First-principles data

OsOCl2 (Immm), Mössbauer signal from 189Os nuclei / r2SCAN+rVV10 / δ(Os) relative to the ¹⁸⁹Ir source 0.82 mm/s